Task: estimate the r²SCAN+rVV10 result for Au3TaTe4 (space group P-43m) (at 300 K).
Answer: frequency below which heat is carried in 100 nm grains (50%) 23 cm-1 and frequency below which heat is carried in 100 nm grains (90%) 36 cm-1

Q: What does r2SCAN give for La3NiInS7 (space group P63) (at 600 K)?
A: The frequency below which heat is carried in 100 nm grains (50%) is 34 cm-1 and the frequency below which heat is carried in 100 nm grains (90%) is 95 cm-1.

Task: estimate the r2SCAN result for sodium lithium gallium arsenide (Na2LiGaAs2) (space group Cmce) (calculated at 300 K).
Answer: frequency below which heat is carried in 100 nm grains (50%) 59 cm-1 and frequency below which heat is carried in 100 nm grains (90%) 119 cm-1

Task: estimate the r²SCAN+rVV10 result for barium indium telluride (BaIn2Te4) (space group P4/nbm) (calculated at 300 K).
Answer: frequency below which heat is carried in 100 nm grains (50%) 33 cm-1 and frequency below which heat is carried in 100 nm grains (90%) 117 cm-1

Q: What does r2SCAN give for copper platinum fluoride (CuPtF6) (space group Cc) (calculated at 600 K)?
A: The frequency below which heat is carried in 100 nm grains (50%) is 58 cm-1 and the frequency below which heat is carried in 100 nm grains (90%) is 175 cm-1.

Task: estimate the r2SCAN result for half-Heusler ScAuSn (space group F-43m) (at 300 K).
Answer: frequency below which heat is carried in 100 nm grains (50%) 61 cm-1 and frequency below which heat is carried in 100 nm grains (90%) 136 cm-1

Q: What does r2SCAN give for sinhalite (AlMgBO4) (calculated at 300 K)?
A: The frequency below which heat is carried in 100 nm grains (50%) is 165 cm-1 and the frequency below which heat is carried in 100 nm grains (90%) is 339 cm-1.

Task: estimate the r2SCAN result for magnesium rhodium iridium oxide (Mg2RhIrO6) (space group R3) (calculated at 300 K).
Answer: frequency below which heat is carried in 100 nm grains (50%) 97 cm-1 and frequency below which heat is carried in 100 nm grains (90%) 197 cm-1